First-principles data

GGA-PBE gives SiP2S6 in No. 146 a density of 2.13 g/cm³, an energy above competing phases of 75 meV/atom and a cohesive energy of 3.59 eV/atom.
r²SCAN predicts that SrAl2O4 in No. 82 has a density of 3.34 g/cm³, an energy above competing phases of 62 meV/atom and a cohesive energy of 6.17 eV/atom.